First-principles data

## Rb2Cu(H2P2O7)2·2H2O (P-1, no. 2), V_H^0 defect, site 2i at 0.25 0.46 0.03, H-rich
r²SCAN results
E_f (unrelaxed): 2.85 eV
total magnetic moment change ΔM: 1 μB